Computed values

Sc2SbS3I3 in P21/m | r²SCAN+D4 | net magnetic moment: 0.00 μB/formula unit
Sr2Sc2Sn2O in I4/mmm | r²SCAN+rVV10 | magnetic moment: 0.00 μB per formula unit
La2MnGa6 in Fm-3m | r2SCAN | total spin moment per formula unit: 2.82 μB
Co₃PdFe₃ in R3 | PBEsol (remark: another spin order may be lower) | magnetic moment per formula unit: 12.97 μB
Li3BeF5 in Pmn21 | r2SCAN | total magnetic moment per formula unit: 0.00 μB
TiMn₂In in P4/mmm | LDA (remark: doubtful; another spin order may be lower) | net moment: 3.03 μB per formula unit
Cu₁₆Mg₈RhGe₇Te₃₂ in I4̄2m | r²SCAN+rVV10 (remark: the magnetic order is undecided) | total magnetic moment per formula unit: 1.00 μB
Pu4As3P in Pm-3m | HSE06 (remark: another spin order may be lower) | net magnetic moment: 19.94 μB/formula unit
Mn₁₆O₃₁ in Cm | r²SCAN+U (remark: the magnetic order is undecided) | net magnetic moment: 44.00 μB per formula unit
Sr₄MgRh₃O₁₂ in Im3̄m | r2SCAN | magnetic moment: 6.12 μB/formula unit
Li₄Cd₂P₂Se in P3̄m1 | r2SCAN | total spin moment: 0.00 μB per formula unit
La₂NiFeO₆ in R3̄ | r2SCAN | total magnetic moment: 1.0 μB/formula unit